DFT results

compound; space group; functional; result
tetragonal Ca2LaN; P4/nmm; r2SCAN; "density 3.31 g/cm³; energy above competing phases 38 meV/atom; cohesive energy 3.95 eV/atom; states at Fermi level 0.59 per eV per atom"
cubic BCRh6Y2; Fm-3m; r2SCAN; "vibrational free energy (50 K) 41 meV/atom; vibrational free energy (100 K) 38 meV/atom; vibrational free energy (200 K) 22 meV/atom; vibrational free energy (298 K) -4 meV/atom; vibrational free energy (600 K) -125 meV/atom; vibrational free energy (1000 K) -343 meV/atom"